Formula & Symmetry & System & Method & Cleavage energy [meV/Å²] & Tensile surface stress averaged over directions [N/m] \\
\hline
ZrS₂ & R3̄m & (0001) surface, terminated by S over Zr, S and S & r²SCAN+rVV10 & 19.3 & -0.1 \\
BaZnAl & Cmcm & (0 1 0) surface, terminated by Ba over Zn & r²SCAN+rVV10 & 27.5 & 0.0 \\
PdGeSe₄ & P2/m & (0 0 1) surface, terminated by 2 Se over PdGe & r²SCAN+rVV10 & 20.7 & 0.2 \\